Compound & Symmetry & System & Functional & Surface EA (DD-RSH-CAM) [eV] & E_vac − E_VBM (DD-RSH-CAM, lowest-energy surface) [eV] \\
\hline
orthorhombic ZnGeN2 & Pna21 & (010) surface & DD-RSH-CAM, as a correction to r2SCAN+rVV10 & 3.33 & 7.15 \\